Calculated properties

With r2SCAN, we obtain for CuZr5Ge3 (P63/mcm) an intraband plasma frequency of 2.85 eV, an RMS Fermi velocity of 2.93 ×10⁵ m/s, a ρλ of 19.4 ×10⁻¹⁶ Ω m², a lowest plasma frequency ω_p of 1.97 eV, an ω_p,max of 4.07 eV and a ρ_0λ along the best axis of 10.1 ×10⁻¹⁶ Ω m². With r2SCAN, we obtain for TiVCo2 (P4/mmm) an intraband plasma frequency of 3.68 eV, an RMS Fermi velocity of 2.93 ×10⁵ m/s, a ρλ of 12.3 ×10⁻¹⁶ Ω m², a lowest plasma frequency ω_p of 3.63 eV, an ω_p,max of 3.71 eV and a ρ_0λ along the best axis of 12.2 ×10⁻¹⁶ Ω m². Calculations on BaZn2In2 (P4/nmm) with r2SCAN yield an intraband plasma frequency of 5.25 eV, an RMS Fermi velocity of 8.14 ×10⁵ m/s, a ρλ of 15.0 ×10⁻¹⁶ Ω m², a lowest plasma frequency ω_p of 4.65 eV, an ω_p,max of 5.52 eV and a ρ_0λ along the best axis of 13.4 ×10⁻¹⁶ Ω m². With r2SCAN, we obtain for MnCoSi (P-62m) an intraband plasma frequency of 3.34 eV, an RMS Fermi velocity of 3.00 ×10⁵ m/s, a ρλ of 18.7 ×10⁻¹⁶ Ω m², a lowest plasma frequency ω_p of 3.26 eV, an ω_p,max of 3.49 eV and a ρ_0λ along the best axis of 11.5 ×10⁻¹⁶ Ω m².